{"formula": "NaLa(SO4)2", "sg": "P-1", "xc": "r2SCAN", "average volume of sodium atoms by Bader partitioning [Å3]": 8.8, "average volume of lanthanum atoms by Bader partitioning [Å3]": 17.5, "average volume of sulfur atoms by Bader partitioning [Å3]": 3.4, "average volume of oxygen atoms by Bader partitioning [Å3]": 14.7}
{"formula": "Dy3SbO3", "sg": "C2/m", "xc": "r2SCAN", "dimensionless Fröhlich hole–phonon coupling constant": 1.44, "binding energy of the hole polaron [meV]": 63, "effective longitudinal optical phonon frequency [meV]": 41}
{"formula": "Ag14InBi", "sg": "P4/mmm", "xc": "r2SCAN", "plasma energy ħω_p [eV]": 6.01, "Fermi-surface rms average of vF [×10⁵ m/s]": 9.29, "ρ0λ product [×10⁻¹⁶ Ω m²]": 13.7, "lowest Drude plasma frequency [eV]": 5.67, "ωp,max [eV]": 6.17, "ρλ product along the best axis [×10⁻¹⁶ Ω m²]": 12.8}
{"formula": "LaZnFeTiO6", "sg": "Pc", "xc": "r²SCAN+U", "modulus of rigidity (G) [GPa]": 56.0, "Young's modulus E [GPa]": 148, "Poisson's ratio σ": 0.32, "D_calc [g/cm³]": 5.54, "hydrostatic bulk modulus [GPa]": 120, "elastic anisotropy index Aᵁ": 1.6}